Q: What does r2SCAN+rVV10 give for monoclinic NiTiSnSe3 in No. 11?
A: The formation energy is -0.74 eV/atom.

Task: estimate the r2SCAN result for tetragonal YbCu4Ga8 in No. 139.
Answer: Re εr at 633 nm wavelength -19 and imaginary part of the dielectric function at 633 nm 38

Task: estimate the r2SCAN result for monoclinic CoMn2S4 in No. 12 (remark: without LO-TO splitting).
Answer: highest Γ-point phonon frequency 340 cm⁻¹

Task: estimate the r2SCAN result for orthorhombic Nb3AlC in No. 63.
Answer: electronic DOS at the Fermi energy 0.41 per eV per atom

Task: estimate the DD-RSH-CAM with spin-orbit coupling result for tetragonal NaAcOTe in No. 129.
Answer: theoretical band gap 3.37 eV

Q: What does r2SCAN+rVV10 give for Rb4La3YS8 in R-3m (at 600 K)?
A: The median free path of the heat carriers is 16 nm, the median velocity of the phonons responsible for heat conduction is 2.2 km s⁻¹ and the median relaxation time of heat-carrying phonons is 6.7 ps.

Task: estimate the r2SCAN+U result for hexagonal K5Np3O12 in No. 189.
Answer: Np-6d N(EF) per eV per Np atom 0.006, Np-5f N(EF) per eV per Np atom 3.99 and O-2p N(EF) per eV per O atom 0.17

Q: What does r2SCAN+rVV10 give for fcc Au (111) on top of orthorhombic BaB2Se6 (001)?
A: The shortest nearest-neighbor distance across the interface is 2.66 Å and the interface dipole potential step ΔV is 0.67 eV.

Task: estimate the r2SCAN+rVV10 with HSE06 band edges result for P42/mnm MoO2(100) on Aea2 Si2CN4(100) (remark: this method failed a lab check: a barrier's change between two metals on one substrate).
Answer: Schottky barrier Φn 3.86 eV and Schottky barrier Φp 1.90 eV

Task: estimate the HSE06 result for monoclinic TaBr5 in No. 12.
Answer: theoretical direct band gap 2.97 eV, theoretical band gap with SOC 2.81 eV and theoretical direct band gap with SOC 2.84 eV

Q: What does r2SCAN give for tetragonal ZrCo2Ga5 in No. 139?
A: The worst-axis ρ0λ is 25.5 ×10⁻¹⁶ Ω m² and the charge-current spin polarization Pj is 19 %.

Q: What does r2SCAN+rVV10 give for ZnNiMnTe3 in P21/m?
A: The Zn-3d N(EF) per eV per Zn atom is 0.007, the Ni-3d N(EF) per eV per Ni atom is 0.69, the Mn-3d N(EF) per eV per Mn atom is 0.17, the Te-5s N(EF) per eV per Te atom is 0.006 and the Te-5p N(EF) per eV per Te atom is 0.37.

Task: estimate the r2SCAN+rVV10 result for tetragonal ZrS2 in No. 87.
Answer: convex hull distance ΔE_hull 65 meV per atom, atomisation energy per atom 5.78 eV/atom and mass density 3.21 g/cm3
Experiment gives ZrS2 (P-3m1) a cohesive energy of 5.98 eV per atom (heats of formation). Experiment gives ZrS2 (hexagonal, P-3m1) a density of 3.87 g/cm³.

Q: What does r2SCAN+DMFT at 600 K with a fixed double counting give for Cr3AlB4 in Pmmm?
A: The spectral weight on magnetic ions normalised to the total at the poorer edge of the DMFT energy gap, assigned 0 if there is no gap or a broad band sets it is 0.00 % and the DMFT lasting moment m averaged over the Cr sites is 0.23 μB.

Q: What does PET-OMat-S (machine-learned potential) give for Ga4AlAs2Bi3 in Imm2?
A: The formation energy is -0.08 eV/atom.

Q: What does r2SCAN+rVV10 give for amorphous Y27Al4.2Zr3.9Hf3.5O61.5 (remark: a learned potential made the glass; this method failed its lab check; its conductivities tend to be low)?
A: The κAF(300 K) is 0.897 W/mK and the coefficient of thermal diffusivity at 300 K is 0.379 mm²/s.

Q: What does r2SCAN+rVV10 give for CsTcH2Br8 in P-1?
A: The electron occupation of the 5p subshell per cesium atom is 6.0, the VBM-referenced center of mass of the occupied Cs 5p partial DOS is -6.94 eV, the electron occupation of the 4d subshell per technetium atom is 5.3, the VBM-referenced center of mass of the occupied Tc 4d partial DOS is -2.86 eV, the electron occupation of the 1s subshell per hydrogen atom is 0.6 and the VBM-referenced center of mass of the occupied H 1s partial DOS is -5.35 eV.

Q: What does r2SCAN give for orthorhombic Ca6Ni2Au in No. 71?
A: The convex hull distance ΔE_hull is 81 meV per atom, the atomisation energy per atom is 3.00 eV/atom, the mass density is 3.74 g/cm3 and the SOC-corrected formation energy is -0.201 eV/atom.

Q: What does r2SCAN with HSE06 band edges give for an oxygen atom occupying a nitrogen lattice site in wurtzite-derived CdGeN2 (at (0.05, 0.59, 0.34), Wyckoff 4a)?
A: The donor level (+/0) above Ev is 2.25 eV and the donor level (+/0) below Ec is 0.02 eV.

Task: estimate the r2SCAN shifted to the HSE06 gap + spin-orbit coupling result for PbFCl-type BaIF.
Answer: ordinary refractive index at 589 nm 1.95 and real part of the refractive index for E ∥ c at 589 nm 1.93

Q: What does rVV10 give for monoclinic Ge2TeSe4S2 in No. 5?
A: The density of states within about 0.2 eV of the Fermi energy is 0.190 states/eV per atom.

Task: estimate the r2SCAN+rVV10 result for a (010) slab of orthorhombic Ba5P9 in No. 43 (Ba termination above 2 P).
Answer: shift of the outer Ba atoms toward the vacuum, relative to the slab midplane -0.31 Å

Task: estimate the r2SCAN+rVV10 result for cubic AlP (110) on top of tetragonal SnO2 (110).
Answer: ideal work of separation 1.81 J/m^2, shortest nearest-neighbor distance across the interface 1.68 Å and interface dipole potential step ΔV -0.88 eV

Task: estimate the HSE06 result for monoclinic ordered In0.625Ga0.375Te in No. 6 ((001) in-plane biaxial strain of +1.5%, no out-of-plane cell relaxation).
Answer: theoretical band gap 0.00 eV

Task: estimate the r2SCAN result for orthorhombic Sr2YZn4Si4 in No. 71.
Answer: formation energy -0.48 eV/atom

Task: estimate the r2SCAN+U result for triclinic NiFe3V2(PO4)6 in No. 1.
Answer: closest P–O contact distance 1.49 Å, closest Fe–O contact distance 1.89 Å, closest Ni–O contact distance 1.96 Å and closest V–O contact distance 1.97 Å

Q: What does PBEsol give for a cadmium atom occupying a gallium lattice site in rhombohedral Ba2PtPdGa6 in No. 166 (sublattice concentration 1/18)?
A: The ΔE_sub is 0.35 eV.

Q: What does r2SCAN+rVV10 give for Rb3Np2ZrSe6 in C2/m?
A: The volume is 30.2 Å^3/atom.

Task: estimate the r2SCAN+rVV10 result for amorphous Hf31.4La2.4O66.3 (remark: a learned potential made the glass).
Answer: minimum thermal conductivity κ_min at 300 K from the Cahill model 0.88 W/mK, high-temperature minimum thermal conductivity (Cahill model) 0.97 W/mK, P-wave velocity VP 4.65 km s⁻¹ and shear-wave velocity VS 2.40 km s⁻¹

Task: estimate the r2SCAN result for NaGd2F7 in R-3m.
Answer: average Bader volume per Na atom 8.8 Å3, average Bader volume per Gd atom 14.0 Å3 and average Bader volume per F atom 15.6 Å3

Task: estimate the r2SCAN result for SrTiNi2 in P4/mmm.
Answer: ħω_p (intraband, unscreened) 3.80 eV, minimum Drude plasma frequency over polarization directions 2.53 eV, energy of the lowest-lying plasmon 11.80 eV, −ε1/ε2 at 633 nm 0.35, solar absorptance at zero transmittance 42 % and luminous transmittance of a 10 nm thick film 32 %

Q: What does PBEsol, with HSE06's band energies give for rhombohedral Al2S3 in No. 167?
A: The acoustic-phonon contribution to the hole resistivity, to the nearest 5% is 5 %, the momentum relaxation time τm for holes is 20 fs, the c-axis hole mobility (tetragonal, trigonal or hexagonal crystal) is 32 cm2/V·s, the μh (best axis, full matrix elements) is 46 cm2/V·s, the magnitude of the Seebeck coefficient at a hole concentration of 10¹⁸ cm⁻³ in that model is 560 μV K⁻¹ and the hole density-of-states effective mass (HSE06 bands) is 2.66 m_0.